Calculated properties

With r²SCAN, we obtain for the (0 0 1) surface of calcium rhodium nitride (Ca2RhN2) (space group #139) (6.1 Å film) a surface energy of 0.9 J/m².

With r2SCAN+U, we obtain for MnFe6In3GaTiO18(10-10) (space group #149) (remark: may be polar) a surface energy of 1.3 J/m².

With r²SCAN, we obtain for G-type Nd2Si2O7(1 0 3) (space group #14) a surface energy of 1.1 J/m².

Calculations on the (1 0 0) surface of rubidium gadolinium copper sulfide (RbGd2CuS4) (space group #63) (RbGd2CuS4-terminated, with RbGd2CuS4 beneath) with r²SCAN yield a surface energy of 0.8 J/m².

With r2SCAN+rVV10, we obtain for SrCa(CO3)2(0 0 1) (space group #26) (remark: may be polar) a surface energy of 1.1 J/m².

With r²SCAN, we obtain for the (1 1 0) surface of Y-Ni compound Y6Ni23 (space group #225) a surface energy of 1.8 J/m².

With GGA-PBEsol, we obtain for the (0 1 0) surface of W-Pt compound WPt5 (space group #65) (11.7 Å film) a surface energy of 1.9 J/m².

With r²SCAN, we obtain for the (1 1 2) surface of scandium germanide (Sc5Ge4) (space group #64) a surface energy of 1.4 J/m².

With r2SCAN+rVV10, we obtain for the (3 3 -1) surface of cadmium zinc selenide (CdZn2Se3) (space group #9) a surface energy of 0.5 J/m².

With r2SCAN+rVV10, we obtain for the (100) surface of Ba2ZnS3 (space group Pnma) (ending in Ba over S (out of ZnS), half a plane of Ba, S, Zn (out of ZnS) and S) a surface energy of 0.8 J/m².

Calculations on the (1 0 1) surface of lutetium manganese silicide (LuMnSi) (space group #62) with r²SCAN yield a surface energy of 1.5 J/m².

Calculations on Sc5AsSe5(1 0 0) (space group #12) (11.4 Å film) with r2SCAN+D3(BJ)-ATM+SOC (remark: doubtful: it includes the strain energy of another functional's geometry) yield a surface energy of 1.5 J/m².

With r²SCAN, we obtain for LiCaTa2O6F(2 1 1) (space group #74) a surface energy of 1.2 J/m².

Calculations on the (0 1 1) surface of manganese gallium germanide (Mn2GaGe) (space group #4) with r²SCAN yield a surface energy of 1.1 J/m².

With r²SCAN, we obtain for the (1 0 0) surface of Ba-In-Sn compound Ba2InSn (space group #11) (Sn-terminated, with Ba beneath) a surface energy of 0.6 J/m².

With r2SCAN+rVV10, we obtain for NaGe3SbTe5(11-20) (space group #160) a surface energy of 0.5 J/m².